DFT results

In3Cu4Ni4Pd (P3m1, No. 156)
functional: GGA-PBEsol
density of electronic states g(E) within roughly 0.4 eV on either side of the Fermi level: 0.538 states/eV per atom
elastic tensor component C11: 251.3 GPa
elastic tensor component C12: 124.1 GPa
elastic tensor component C13: 98.34 GPa
elastic tensor component C33: 241.0 GPa
elastic tensor component C44: 26.52 GPa

BaBiO4B (Pnma, No. 62)
functional: r²SCAN
energy above the convex hull: 0.0 meV atom⁻¹
atomisation energy per atom: 5.52 eV atom⁻¹
mass density: 6.46 g/cm³
DFT+SOC formation energy: -2.347 eV atom⁻¹

W7Mo (Im-3m), neutral Mo vacancy, Mo-rich
functional: r²SCAN
formation energy E_f: 3.51 eV

BiAu5Ba6 (Immm, No. 71)
functional: r²SCAN
resistivity–mean free path product along the worst axis: 36.1 ×10⁻¹⁶ Ω m²

Cu13Pd2 (P-1, No. 2), (001) plane strained biaxially by -1.5%
functional: GGA-PBEsol
atomic volume: 11.7 Å³/atom

TaHf2N2 (R-3m, No. 166)
functional: GGA-PBEsol
phonon-limited in-plane resistivity ρab at 300 K: 53.68 uOhm cm
phonon-limited resistivity along the c axis at 300 K: 19.64 uOhm cm
e-ph coupling constant: 0.725
electron MFP at 300 K: 3.811 nm

Pnnm InS(010)/I-42d AgInSe2(110) junction
functional: r2SCAN+rVV10 with HSE06 band edges
VBM of InS relative to AgInSe2: -0.13 eV
CBM of InS relative to AgInSe2: 0.87 eV

Fe2PbKCl8 (P1, No. 1)
functional: HSE
calculated lowest direct bandgap: 1.85 eV
calculated electronic band gap Eg with SOC included: 1.85 eV

Fe4Ti5Sb4 (R3m, No. 160)
functional: r²SCAN
formation energy per atom: -0.30 eV atom⁻¹

Co3Y2Ge (P63/mmc, No. 194)
functional: r²SCAN
4d orbital population per Y atom (occupied states): 2.3
barycentre of the filled part of the Y 4d band referenced to the Fermi energy: -2.51 eV
3d orbital population per Co atom (occupied states): 7.8
barycentre of the filled part of the Co 3d band referenced to the Fermi energy: -2.49 eV
4s orbital population per Ge atom (occupied states): 1.4
barycentre of the filled part of the Ge 4s band referenced to the Fermi energy: -9.28 eV

Cd4OF6 (P42/nmc, No. 137), electrons
functional: HSE06 + spin-orbit coupling
maximum PF/τ at 300 K: 2.6 ×10¹⁰ W/(m K² s)
maximum PF/τ at 600 K: 7.2 ×10¹⁰ W/(m K² s)
maximum PF/τ at 900 K: 13 ×10¹⁰ W/(m K² s)

Cu2ZnSiTeS3 (Cm), (111) surface
functional: r²SCAN
E_surf: 0.46 J/m^2

I4/mmm Ca4P2O(110) on F-43m GaAs(100)
functional: r2SCAN+rVV10 with HSE06 band edges
VBM of Ca4P2O relative to GaAs: -0.572 eV
CBM of Ca4P2O relative to GaAs: 0.158 eV

ZnAuMg (P63/mmc, No. 194)
functional: r²SCAN
modulus of elasticity in shear: 35.3 GPa
tensile modulus: 93.6 GPa
Poisson's ratio: 0.33
mass density: 9.35 g/cm³
bulk modulus (K): 85.0 GPa
elastic anisotropy index Aᵁ: 0.49

Al2Cu2Pd2HfMg (P-4m2, No. 115)
functional: r²SCAN
principal component of the electric field gradient at the magnesium site: 0.17 ×10²¹ V/m²
ηQ(Mg): 0.00
Mg NQCC (absolute value): 0.803 MHz
highest nuclear quadrupole resonance frequency of magnesium: 0.241 MHz
principal component of the electric field gradient at the hafnium site: -6.78 ×10²¹ V/m²
ηQ(Hf): 0.00

Au2InAl3 (P-4m2)
functional: r²SCAN
5d-projected local density of states at the Fermi level per eV per gold atom: 0.050
5s-projected local density of states at the Fermi level per eV per indium atom: 0.034
5p-projected local density of states at the Fermi level per eV per indium atom: 0.32
3p-projected local density of states at the Fermi level per eV per aluminum atom: 0.30

KMo2O4 (P-1), temperature: 900, bands: hse06, carriers: electrons, doping: 19
functional: r2SCAN's bands fitted to HSE06's (with spin-orbit coupling)
input bandgap (HSE06+SOC): 1.34 eV

Gd3Pd4Si4 (Immm), (121) surface
functional: r2SCAN+rVV10
E_surf: 1.48 J/m^2

hexavanadium tridecaoxide (Fmmm, No. 69)
functional: r2SCAN+U
3d-projected local density of states at the Fermi level per eV per vanadium atom: 0.37
2p-projected local density of states at the Fermi level per eV per oxygen atom: 0.050

InSeO4H (P-1, No. 2), Zr at the In position (ZrIn), Wyckoff position 2i (0.31, 0.69, 0.49)
functional: r2SCAN with HSE06 band edges
emission FWHM at 300 K for hole capture in charge state -1: 0.81 eV

Nb3Sr4O10 (I4/mmm, No. 139)
functional: r2SCAN-L
density of electronic states g(E) within roughly 0.4 eV on either side of the Fermi level: 0.265 states/eV per atom

PbSnSeTe (C2, No. 5)
functional: r2SCAN+rVV10+SOC
atomic volume: 30.9 Å³/atom

Ir11La4 (C2/m, No. 12)
functional: r²SCAN
atomic volume: 18.8 Å³/atom

Mg2Cd2SeTe3 (R3m, No. 160)
functional: GGA-PBEsol
remark: without LO-TO splitting
highest phonon wavenumber at q = 0 (without LO–TO splitting): 271 cm-1

Rb2NaIn3Br6 (C2/m)
functional: r2SCAN+rVV10 shifted to the HSE06 gap
nb(589 nm): 2.04
index of refraction at 589 nm along a principal axis tilted 31° from a: 2.05
refractive index at 589 nm at 12° to the c axis: 2.06

(1 0 1) Fe2Cu2Sr3O5S2 surface (I4/mmm, No. 139), half a layer of Sr termination above O, from the bulk band edges
functional: r²SCAN
surface ionization potential: 3.15 eV

Zn2Mg4Ba3Sb6 (P31m, No. 157)
functional: GGA-PBEsol
hole effective mass mh* harmonically averaged over directions: 0.175 m_0

PbNiCoCd (F-43m, No. 216)
functional: HSE
lowest zone-center optical phonon frequency (negative if imaginary): 107.0 cm-1

beta-gallium oxide, N-Be pair (NO–BeGa)
functional: HSE
remark: Be_Ga–N_O(+6) has rearranged away from the named sites; the host may rearrange around Be_Ga–N_O(+6); Be_Ga–N_O(+6) may not be converged
net magnetic moment of the defect with charge +6: 0 Bohr magnetons

Al2CuPt2NiTi2 (P-4m2, No. 115)
functional: r²SCAN
3d orbital population per Ti atom (occupied states): 2.9
barycentre of the filled part of the Ti 3d band referenced to the Fermi energy: -2.62 eV
3d orbital population per Ni atom (occupied states): 8.9
barycentre of the filled part of the Ni 3d band referenced to the Fermi energy: -2.03 eV
5d orbital population per Pt atom (occupied states): 8.9
barycentre of the filled part of the Pt 5d band referenced to the Fermi energy: -4.60 eV

InKGeO4 (P21/m, No. 11)
functional: r²SCAN
energy offset between the first and second valence bands: 0.33 eV

BSF (R3m, No. 160)
functional: r2SCAN+D3(BJ)
remark: without LO-TO splitting
highest phonon wavenumber at q = 0 (without LO–TO splitting): 1216 cm-1